According to TPSSh, a neutral V_{Se} center (site 1 of 2) in Hg4SSe2Te in P1 (supercell size: 32 atoms) has a calculated max. energy gap near EF of 0.650 eV and a calculated energy of the lowest unoccupied state relative to the highest occupied state of 0.650 eV.
According to r2SCAN, Ca3Se8Y5 in R-3m has an EFG Vzz (Ca) of 0.06 ×10²¹ V/m², a quadrupole asymmetry parameter for calcium of 0.78, a Ca NQCC (absolute value) of 0.058 MHz and a highest-frequency Ca NQR line of 0.012 MHz.
According to r2SCAN, AlGa2Zr2 in Fdd2 has a Ga NQCC (absolute value) of 28.7 MHz, a highest-frequency Ga NQR line of 15.1 MHz, an EFG Vzz (Al) of 0.93 ×10²¹ V/m², a quadrupole asymmetry parameter for aluminum of 0.53, an Al NQCC (absolute value) of 3.31 MHz and a highest-frequency Al NQR line of 0.945 MHz.
According to r2SCAN, LiIO3 in P63 (-0.8% biaxial strain in the (0001) plane) has a cell parameter a of 5.433 Å, a c-axis lattice parameter of 5.158 Å, a ρ of 4.581 g/cm^3, a mean NN distance of 1.863 Å, a shortest center-to-vertex distance in the I coordination polyhedron of 1.814 Å and a longest I bond length in the first coordination shell of 1.814 Å. Experimentally, unstrained LiIO3 (P63) has a density of 4.502 g/cm³ (305 K). Experimentally, unstrained LiIO3 (α, P63) has a = 5.481, c = 5.171 Å (single crystal).
According to r2SCAN, NiPt5 in C2/m has a d ln M/d ln V of 1.18 and a bulk modulus of 246 GPa.
According to HSE06, a (10-1)-oriented surface of groatite (CaH2Mn2NaO12P3) (terminated by O (out of MnPO2) over O, MnPO (out of MnPO2) and O, from the bulk band edges) has a conduction band minimum below the vacuum level of 1.72 eV.
According to r²SCAN + SOC, p-type carriers in ordered HgSe0.25S0.75 in Pmn21 (remark: The undoped crystal's own electrons and holes change the coefficient by 10 μV/K or more up to 10¹⁹ per cm³ at 300 K, up to 10²⁰ at 600 K and up to 10²⁰ at 900 K, and the second set's often at heavier doping and lower temperature too. Those values, of which some even have their sign reversed, hang on the overlap, and on giving electrons and holes the same relaxation time. r2SCAN can close a real gap) has a Seebeck coefficient at 900 K and a carrier concentration of 1e+18 cm⁻³ of -56 μV/K, a Seebeck coefficient at 900 K and a carrier concentration of 1e+19 cm⁻³ of -32 μV/K, a Seebeck coefficient at 900 K and a carrier concentration of 1e+20 cm⁻³ of 162 μV/K and a Seebeck coefficient at 900 K and a carrier concentration of 1e+21 cm⁻³ of 126 μV/K.
According to r2SCAN, AlB2Mn5W2 in P4/mbm has a Drude plasma frequency of 2.86 eV, a root-mean-square Fermi velocity of 2.55 ×10⁵ m/s, a figure of merit ρ0λ of 16.4 ×10⁻¹⁶ Ω m², a lowest free-carrier plasma energy of 2.12 eV, a highest plasma frequency ωp in any direction of 3.94 eV and a resistivity × MFP along the best axis of 9.04 ×10⁻¹⁶ Ω m².
At the r2SCAN level, LiBa4AuO6 in Cmcm shows a ΔE_hull of 0.0 meV per atom, a cohesive energy of the solid of 4.80 eV per atom, a ρ of 6.58 g/cm^3 and a formation energy with SOC of -2.297 eV per atom.
According to HSE06 + SOC, electron transport in Co2Se4Zn in Fd-3m has a Seebeck coefficient at 900 K and a carrier concentration of 1e+18 cm⁻³ of -335 μV/K, a Seebeck coefficient at 900 K and a carrier concentration of 1e+19 cm⁻³ of -562 μV/K, a Seebeck coefficient at 900 K and a carrier concentration of 1e+20 cm⁻³ of -379 μV/K and a Seebeck coefficient at 900 K and a carrier concentration of 1e+21 cm⁻³ of -188 μV/K.
According to r2SCAN, InO6RaSbSr in F-43m has a calculated Eg^dir of 1.69 eV and a calculated band gap with SOC of 1.69 eV.
According to r2SCAN, the (120) surface of In5As3S3 in Pmm2 has a r2SCAN energy change on adsorption of CH4 without dissociation of -0.12 eV.
At the r2SCAN level, LaNi2AsN in Cmcm shows an EFG Vzz (La) of 15.7 ×10²¹ V/m², a quadrupole asymmetry parameter for lanthanum of 0.67, a La NQCC (absolute value) of 78.1 MHz, a highest-frequency La NQR line of 15.9 MHz, an EFG Vzz (Ni) of -4.16 ×10²¹ V/m² and a quadrupole asymmetry parameter for nickel of 0.75.
At the r²SCAN with the gap of HSE06, with independent particles level, stannite Cu2SiTe4Zn shows a maximum principal index of refraction at λ = 1550 nm of 3.33.
According to r²SCAN + SOC, p-type carriers in Se4Te2W3 in P-6m2 (remark: The undoped crystal's own electrons and holes change the coefficient by 10 μV/K or more up to 10¹⁸ per cm³ at 600 K and up to 10¹⁹ at 900 K, and the second set's often at heavier doping and lower temperature too. Those values, of which some even have their sign reversed, hang on the gap, and on giving electrons and holes the same relaxation time. r2SCAN usually makes a gap too narrow. HSE06 gives these bands a gap of 0.77 eV) has a Seebeck coefficient at 900 K and a carrier concentration of 1e+18 cm⁻³ of -178 μV/K, a Seebeck coefficient at 900 K and a carrier concentration of 1e+19 cm⁻³ of 135 μV/K, a Seebeck coefficient at 900 K and a carrier concentration of 1e+20 cm⁻³ of 215 μV/K and a Seebeck coefficient at 900 K and a carrier concentration of 1e+21 cm⁻³ of 131 μV/K.
According to r2SCAN, Cu6InO8 in Fm-3m has a phonon band centre of 344 1/cm, a first-moment Debye temperature of 660 K, a widest gap in the phonon density of states of 0 1/cm, a zero-point energy correction of 64.0 meV per atom and a specific heat at constant volume at 298 K of 0.467 J/(g K).
According to r²SCAN+rVV10, CH3KN2O in Pbca (remark: without LO-TO splitting) has a maximum zone-center phonon frequency (no LO-TO splitting) of 3479 1/cm.
At the r²SCAN+rVV10 level, GeORb2SeTe in C2/m shows a ΔE_hull of 63 meV per atom, a cohesive energy of the solid of 3.53 eV per atom, a ρ of 4.01 g/cm^3 and a formation energy with SOC of -1.232 eV per atom.
At the r2SCAN level, a neutral V_{Cl} center in rock-salt NaCl (q = 0, unpaired electrons: 1) (remark: this method missed its lab check) shows a formation energy relative to ½ Cl2(g) of 4.97 eV.
At the r²SCAN+rVV10 level, BiO9Ta3 in P21/m shows an enthalpy of formation of -2.82 eV per atom.
At the r2SCAN level, iron diantimonide in Pnnm shows a ρ of 7.84 g/cm^3, a ΔE vs. competing phases of 74 meV per atom, a cohesive energy of the solid of 3.18 eV per atom and an electronic DOS g(EF) of 0.29 per eV per atom. Experiment gives FeSb2 (Pnnm) a density of 8.27 g/cm³ (seinajokite, marcasite type).
At the r²SCAN shifted to the HSE06 gap level, HNNa2O3S in Pccn shows a refractive index n along [100] at λ = 589 nm of 1.55, a refractive index at 589 nm for light polarized along b of 1.54 and a refractive index nc at 589 nm of 1.56.
At the HSE06 level, GeWZr in P-62m shows a DOS within ~0.2 eV of EF of 0.790 states/eV per atom.
According to PBE0, a C_{N} center in hexagonal boron nitride has an ε(+1/0) − Ev of 0.40 eV and an ε(0/−1) − Ev of 2.81 eV.